We ran r2SCAN+rVV10 on RbIn2PaBr8 in P2/m and found that its E(VB) − E(VB−1) is 0.20 eV.
When C14H19BrO4 in P21 is calculated with r2SCAN+rVV10, the E(VB) − E(VB−1) is 0.00 eV.
We ran r2SCAN+rVV10 on K2Sb2Se3S in P1 and found that its E(VB) − E(VB−1) is 0.39 eV.
We ran r2SCAN on Ag3Sn2Ge3P6 in I-43m and found that its E(VB) − E(VB−1) is 1.15 eV.
We ran r2SCAN on Mg2NH in I41/amd and found that its E(VB) − E(VB−1) is 0.08 eV.
When demicheleite-(Br) (BiSBr) in Pnma is calculated with r2SCAN+rVV10, the E(VB) − E(VB−1) is 0.00 eV.
We ran r2SCAN on Pm2O2(CO3) in Cmcm and found that its E(VB) − E(VB−1) is 0.06 eV.
When Zn2SiO4-V is calculated with r2SCAN, the E(VB) − E(VB−1) is 0.43 eV.